Within r2SCAN shifted to the HSE06 gap, Na2Nb2Se3S [P3m1, #156] is found to have a refractive index at long wavelengths of 3.35, an electronic permittivity of 11.2, a refractive index at 589 nm of 3.99, a birefringence at long wavelengths of 0.847, a birefringence at 589 nm of 1.290 and an onset of direct absorption at 1 per μm of 1.50 eV. Within r²SCAN, the Ba-Pd-Zn compound Ba2Pd2Zn3 [C2/m, #12] is found to have an elastic constant (C46) of 2.8 GPa. the Ti-V-Cr compound TiV4Cr [P4/mmm, #123] was studied in r²SCAN, where its states at the Fermi level per eV per atom of its element (Ti 3d) equals 0.95, its states at the Fermi level per eV per atom of its element (V 3d) equals 0.90 and its states at the Fermi level per eV per atom of its element (Cr 3d) equals 0.60. Within r2SCAN+rVV10, sodium cadmium gold telluride (NaCdAuTe2) [Pccm, #49] is found to have a formation energy of -0.52 eV/atom.